{"formula": "Ba2Ca(BO3)2", "sg": "C2/m", "case": "(11-2) surface, ending in O over O and Ba, from the bulk band edges", "xc": "DFT-HSE06", "surface electron affinity (EA) [eV]": -0.25}
{"formula": "monoclinic CoMgP2O7", "sg": "P21/c", "xc": "r²SCAN+U", "number of electrons in occupied 3d states per Co atom": 7.2, "mean energy of the filled cobalt 3d states measured from the valence band edge [eV]": -2.30, "number of electrons in occupied 3p states per P atom": 1.1, "mean energy of the filled phosphorus 3p states measured from the valence band edge [eV]": -6.03, "number of electrons in occupied 2p states per O atom": 5.1, "mean energy of the filled oxygen 2p states measured from the valence band edge [eV]": -3.61}
{"formula": "diamond cubic Si", "sg": "Fd-3m", "case": "Te on Si's site next to interstitial C", "xc": "DFT-r2SCAN", "remark": "the host may rearrange around Te_Si–C_i(+1)", "association energy (energy cost of separating the pair) for (Te_Si-C_i)^+1 from Te_Si^+1 + C_i^0 [eV]": 1.12}
{"formula": "trigonal ordered Cd0.25Zn0.75S0.75Te0.25", "sg": "P3m1", "xc": "HISS+SOC", "computed minimum direct energy gap [eV]": 0.301}
{"formula": "P-3m1 PtSe2(0001)/Fm-3m K2Te(111) stack", "xc": "r²SCAN+rVV10", "smallest cross-interface atomic separation [Å]": 3.18, "interfacial dipole shift [eV]": 1.43}
{"formula": "Sc2Mn12Si7", "sg": "P-6", "xc": "DFT-r2SCAN", "number of electrons in occupied 3d states per Sc atom": 1.9, "barycentre of the filled part of the Sc 3d band referenced to the Fermi energy [eV]": -2.11, "number of electrons in occupied 3d states per Mn atom": 5.8, "barycentre of the filled part of the Mn 3d band referenced to the Fermi energy [eV]": -2.58, "number of electrons in occupied 3p states per Si atom": 3.3, "barycentre of the filled part of the Si 3p band referenced to the Fermi energy [eV]": -3.58}
{"formula": "tetragonal yttrium scandium indium oxide Y2ScInO", "sg": "P4/mmm", "xc": "DFT-HSE06", "atomic volume [Å³/atom]": 20.4}
{"formula": "orthorhombic Bi3AsO7", "sg": "C2221", "xc": "DFT-r2SCAN", "electron effective mass me* along the c direction [m0]": 0.34, "electron effective mass along the b axis [m0]": 0.66, "electron effective mass along the a axis [m0]": 0.84}
{"formula": "tetragonal barium palladium antimonide BaPd5Sb4(210) surface", "sg": "P4/n", "xc": "DFT-r2SCAN", "surface energy per unit area [J/m²]": 0.53}
{"formula": "orthorhombic P4ON6", "sg": "Pnnm", "xc": "DFT-r2SCAN", "remark": "with a line 85% as strong at 1175 cm⁻¹", "wavenumber of the most intense Raman band in the 700–1400 cm⁻¹ region [cm^-1]": 783}
{"formula": "triclinic NiFe3Cr2P6O24", "sg": "P1", "xc": "r²SCAN+U shifted to the HSE06 gap", "real part of the refractive index at 589 nm with the electric field 41° off the a axis": 1.03, "n(589 nm, E nearly ⊥ ac)": 1.30, "RI at 589 nm (13° from the c axis)": 1.74}
{"formula": "orthorhombic YB2C2", "sg": "Pbam", "case": "dilute Cu solute", "xc": "DFT-r2SCAN", "dilute heat of solution of Cu [eV]": 1.86, "Cu solution enthalpy at saturation [eV]": 1.86, "relaxation volume of the Cu solute [Å^3]": -2.5, "enthalpy of solution at saturation relative to that from the pure element [eV]": 0.00}
{"formula": "TlBa2DyS5", "sg": "Cmc21", "xc": "r²SCAN+rVV10", "hole effective mass along [010] [m0]": 1.7, "a-axis hole effective mass [m0]": 3.0, "hole effective mass along the c axis [m0]": 3.0}
{"formula": "monoclinic potassium silver manganese bromide KAgMnBr5", "sg": "C2/c", "xc": "r²SCAN+U+rVV10", "EFG Vzz (K) [×10²¹ V/m²]": 1.32, "asymmetry parameter of the electric field gradient at K": 0.55, "absolute value of eQV_zz/h at the potassium nucleus [MHz]": 1.93, "K NQR frequency ν_NQR (highest line) [MHz]": 1.01, "EFG Vzz (Ag) [×10²¹ V/m²]": -6.19, "asymmetry parameter of the electric field gradient at Ag": 0.63}
{"formula": "ZrRuRhPt", "sg": "Pmmm", "xc": "DFT-r2SCAN", "number of electrons in occupied 5d states per Pt atom": 8.8, "barycentre of the filled part of the Pt 5d band referenced to the Fermi energy [eV]": -3.86}
{"formula": "P213 CoSi(100)/Fm-3m CoO(100) stack", "xc": "r²SCAN+rVV10", "smallest cross-interface atomic separation [Å]": 1.81, "interfacial dipole shift [eV]": 1.21}
{"formula": "Sm3Ni6Ga2", "sg": "Im-3m", "xc": "DFT-r2SCAN", "stiffness coefficient c11 [GPa]": 150, "stiffness coefficient c12 [GPa]": 79.4, "stiffness coefficient c44 [GPa]": 62.0}
{"formula": "rhombohedral zinc platinum oxide ZnPtO3", "sg": "R-3", "xc": "DFT-r2SCAN", "B0 [GPa]": 182}
{"formula": "Ti7VN8", "sg": "Fm-3m", "xc": "DFT-r2SCAN", "CIELAB lightness L*": 85, "CIELAB red-green coordinate a*": -6, "b*": 39, "metric chroma C*ab": 40}
{"formula": "cubic intermetallic Dy3Ni6Ga2", "sg": "Im-3m", "xc": "DFT-r2SCAN", "atomic volume [Å³/atom]": 15.6}
{"formula": "Cs4CuAgAs2", "sg": "C2/m", "xc": "DFT-r2SCAN", "r2SCAN band gap before spin-orbit correction [eV]": 1.16}
{"formula": "NaTlCdF6", "sg": "P42nm", "xc": "DFT-r2SCAN", "computed electronic band gap [eV]": 3.31}
{"formula": "rhombohedral magnesium gallium telluride MgGa2Te4", "sg": "R-3m", "case": "at 600 K", "xc": "r²SCAN+rVV10", "frequency at 50% cumulative lattice thermal conductivity for 100 nm grains [cm^-1]": 49, "frequency at 90% cumulative lattice thermal conductivity for 100 nm grains [cm^-1]": 81}
{"formula": "IrPTe", "sg": "Pbca", "case": "electrons", "xc": "HSE06 + spin-orbit coupling", "S (600 K, doping 1e+18 cm⁻³) [μV/K]": -571, "S (600 K, doping 1e+19 cm⁻³) [μV/K]": -374, "S (600 K, doping 1e+20 cm⁻³) [μV/K]": -188, "S (600 K, doping 1e+21 cm⁻³) [μV/K]": -67}
{"formula": "orthorhombic zirconium nitride Zr4N", "sg": "Cmmm", "xc": "LDA (VWN)", "electronic DOS in a window of about ±0.2 eV centered on the Fermi energy [states/eV per atom]": 0.750}
{"formula": "P4/mmm TiAl(110)/I4/mmm Bi2O2Se(103) stack", "xc": "r²SCAN+rVV10", "smallest cross-interface atomic separation [Å]": 1.87}
{"formula": "hafnon (HfSiO4)", "case": "nearest-neighbor Va_O–F_O pair", "xc": "PBE0", "(+1/+3) charge transition level above the VBM [eV]": 3.62, "(-1/+1) charge transition level above the VBM [eV]": 6.02, "(-2/-1) charge transition level above the VBM [eV]": 6.62, "(-3/-2) charge transition level above the VBM [eV]": 7.15}
{"formula": "NiO2", "sg": "P63/mmc", "xc": "r²SCAN+U+rVV10", "NN Ni–O separation [Å]": 1.86}
{"formula": "Fm-3m Cu(111)/P63/mcm Sc5Ge3(0001) stack", "xc": "r²SCAN+rVV10", "work of separation per unit area [J/m²]": 2.65, "smallest cross-interface atomic separation [Å]": 2.39, "ΔΦ (Cu relative to Sc5Ge3) [eV]": 2.27}
{"formula": "tetragonal CoCu2Sr2O2S2", "sg": "I4/mmm", "xc": "DFT-r2SCAN", "electron effective mass m* [m0]": 1.30}
{"formula": "tetragonal ThOTe", "sg": "P4/nmm", "xc": "DFT-HSE06", "optical permittivity ε_opt": 7.61, "refractive index": 2.76, "optical birefringence": 0.390, "reflectance in the transparent region below the gap": 0.219, "clamped-ion polarisability [Å³ per formula unit]": 12.0}
{"formula": "tetragonal intermetallic IrCuSn4", "sg": "I41/amd", "xc": "DFT-r2SCAN", "R(450 nm) [%]": 58, "R(550 nm) [%]": 66, "R(633 nm) [%]": 65, "R(650 nm) [%]": 64}